We ran r²SCAN+U on CeSrNaF6 (space group P3, trigonal) and found that its net moment per formula unit is 0.00 μB.

When NbMn2Te6 (space group C2/m) is calculated with r²SCAN+rVV10 (remark: doubtful: it relaxed to a cell whose proportions differ from the given one's by over 8%; another spin order may be lower), the net moment per formula unit is 7.32 μB.

When Rb2Nb2OSe5 (space group P21) is calculated with r²SCAN+rVV10, the net moment per formula unit is 0.00 μB.

We ran r2SCAN on Be6Co (space group R-3, rhombohedral) and found that its net moment per formula unit is 0.00 μB.

We ran r2SCAN on MoBeO4 (space group I-4, tetragonal) and found that its net moment per formula unit is 0.00 μB.

We ran HSE06+D3 on Nb4O5I8 (space group C2, monoclinic) and found that its net moment per formula unit is 0.00 μB.

When Si2OI2 (space group C2/m, monoclinic) is calculated with r²SCAN+D4, the net moment per formula unit is 0.00 μB.

We ran r2SCAN on Pd2Pt2Co3 (space group I4/mmm, tetragonal) (remark: another spin order may be lower) and found that its net moment per formula unit is 7.18 μB.